First-principles data

formula & symmetry & theory & result \\
\hline
BaNaH$_{2}$F & Pnma & r2SCAN meta-GGA & conventional cell volume (Z = 4) 337.0 Å³ \\
argyrodite-type Li$_{6}$PS$_{5}$Cl & - & HSE06 hybrid DFT & conventional cell volume 1061 Å³; number of formula units Z 4 \\
MgCs$_{2}$Br$_{2}$Cl$_{2}$ & I4/mmm & r²SCAN+rVV10 & conventional cell volume (Z = 2) 475.7 Å³ \\
C$_{13}$H$_{17}$Cl$_{2}$NO & P2$_{1}$ & r²SCAN+rVV10 & conventional cell volume 636.5 Å³; number of atoms in the cell 68 \\
HfMn$_{7}$Na$_{32}$O$_{32}$ & P1 & r²SCAN+U & conventional cell volume (72 atoms) 972.0 Å³ \\
simple cubic Bi & - & GGA-PBE & conventional cell volume (1 atom) 35.05 Å³ \\
Ti2Nb3Zn3 & Pmmm & r2SCAN meta-GGA & conventional cell volume (Z = 1) 129.0 Å³ \\
Ag$_{3}$MnCa$_{2}$Ge$_{4}$ & C222 & GGA-PBEsol & conventional cell volume (Z = 2) 383.8 Å³; volume per atom 19.19 Å³ \\
Bi₂AlNd & I4/mcm & r²SCAN+rVV10 & conventional cell volume 452.8 Å³; number of atoms in the cell 16 \\
Al$_{3}$In & Cmmm & GGA-PBE & conventional cell volume 154.8 Å³; number of formula units Z 2 \\
PtSbTe & Pmn21 & r²SCAN+SOC & conventional cell volume 150.5 Å³; number of atoms in the cell 6 \\
SrFe2Si9 & C2/c & GGA-PBE & conventional cell volume 778.1 Å³; number of atoms in the cell 48; volume per atom 16.21 Å³ \\
Ni$_{3}$V$_{2}$ & I4/mmm & GGA-PBEsol & conventional cell volume 111.9 Å³; number of formula units Z 2 \\
As$_{2}$SeS$_{2}$ & Cm & PET-MAD-S 1.6+D3(BJ) (machine-learned potential) & conventional cell volume 454.6 Å³; number of formula units Z 4 \\
V$_{2}$ZrCaO$_{8}$ & I$\bar{4}$m2 & GGA-PBEsol & conventional cell volume (24 atoms) 298.9 Å³ \\
Mg$_{2}$GeSiO$_{6}$ & R3 & GGA-PBEsol & conventional cell volume (hexagonal axes) 279.6 Å³; number of formula units Z 3 \\
In4AsSb3 & I-42m & DFT-LDA & conventional cell volume (16 atoms) 514.0 Å³; volume per atom 32.12 Å³ \\
TiS$_{2}$ & Pa$\bar{3}$ & GFN1-xTB (tight binding) & conventional cell volume (12 atoms) 198.2 Å³ \\
SnHgPb$_{2}$Se$_{4}$ & P2/m & GGA-PBEsol & conventional cell volume (Z = 1) 211.1 Å³ \\
Cd$_{6}$Sr$_{2}$RaAs$_{6}$ & P$\bar{3}$1m & MS0 & conventional cell volume 401.3 Å³; number of atoms in the cell 15 \\
ZnHg$_{2}$SnTe$_{4}$ & R3m & PBE0 & conventional cell volume (hexagonal axes) 865.9 Å³; number of atoms in the cell 24 \\
SbSCl & P3m1 & PET-MAD-S 1.6+D3(BJ) (machine-learned potential) & conventional cell volume (3 atoms) 78.16 Å³ \\
CdAs2O6 & P-31m & HSE06 hybrid DFT & conventional cell volume (9 atoms) 99.54 Å³ \\
V2PdLi & P4/mmm & r²SCAN+SOC & conventional cell volume 52.56 Å³; number of atoms in the cell 4 \\
CuRuNb$_{2}$ & Fm$\bar{3}$m & r²SCAN+rVV10 & conventional cell volume (Z = 4) 246.2 Å³ \\
GaAgTeSe & Cc & r²SCAN+rVV10 & conventional cell volume 435.4 Å³; number of atoms in the cell 16 \\
TiSi5C6 & R3 & MS1 & conventional cell volume (hexagonal axes, Z = 3) 390.8 Å³ \\
LuLa$_{2}$O$_{4}$I & P4/mmm & r²SCAN+rVV10 & conventional cell volume 153.4 Å³; number of formula units Z 1 \\
AlSrLi$_{3}$S$_{4}$ & I222 & r²SCAN+rVV10 & conventional cell volume (Z = 2) 345.6 Å³ \\
FePrSi & P4/nmm & GGA-PBEsol & conventional cell volume (6 atoms) 104.8 Å³ \\
KLi2VSe4 & I-42m & PET-MAD-S 1.6+D3(BJ) (machine-learned potential) & conventional cell volume 397.3 Å³; number of atoms in the cell 16 \\
BiF$_{3}$ & P6$_{3}$/mmc & r2SCAN meta-GGA & conventional cell volume (8 atoms) 103.1 Å³ \\